Calculated properties

* Y2PdZn (space group P4/mmm): r2SCAN field gradient Vzz (Zn) -1.44 ×10²¹ V/m², field gradient's asymmetry (Zn) 0.00, quadrupole coupling size (Zn) 4.25 MHz, highest NQR line (Zn) 1.28 MHz
* PtV2 (space group Fmmm): r2SCAN field gradient Vzz (V) -0.20 ×10²¹ V/m², quadrupole coupling size (V) 0.253 MHz, highest NQR line (V) 0.054 MHz
* AlCuCa (space group P-62m): r2SCAN field gradient Vzz (Ca) 1.17 ×10²¹ V/m², field gradient's asymmetry (Ca) 0.44, quadrupole coupling size (Ca) 1.15 MHz, highest NQR line (Ca) 0.242 MHz, field gradient Vzz (Al) -0.27 ×10²¹ V/m², field gradient's asymmetry (Al) 0.35
* AgAs3O8 (space group C2/m): r2SCAN field gradient Vzz (Ag) -12.0 ×10²¹ V/m², field gradient's asymmetry (Ag) 0.30
* WPdPt (space group Imm2): r2SCAN field gradient Vzz (Pd) -3.24 ×10²¹ V/m², field gradient's asymmetry (Pd) 0.25, quadrupole coupling size (Pd) 51.8 MHz, highest NQR line (Pd) 15.3 MHz
* RbTmO2 (space group R-3m): r2SCAN field gradient Vzz (Rb) -14.1 ×10²¹ V/m², field gradient's asymmetry (Rb) 0.00, quadrupole coupling size (Rb) 45.4 MHz, highest NQR line (Rb) 22.7 MHz
* NaTlHfF6 (space group P-31c): r2SCAN field gradient Vzz (Na) 0.41 ×10²¹ V/m², field gradient's asymmetry (Na) 0.00, quadrupole coupling size (Na) 1.02 MHz, highest NQR line (Na) 0.512 MHz, field gradient Vzz (Tl) -1.58 ×10²¹ V/m², field gradient's asymmetry (Tl) 0.00
* CaLaPt2P2 (space group P-3m1): r2SCAN field gradient Vzz (Ca) -0.86 ×10²¹ V/m², field gradient's asymmetry (Ca) 0.00, quadrupole coupling size (Ca) 0.851 MHz, highest NQR line (Ca) 0.182 MHz, field gradient Vzz (La) -3.52 ×10²¹ V/m², field gradient's asymmetry (La) 0.00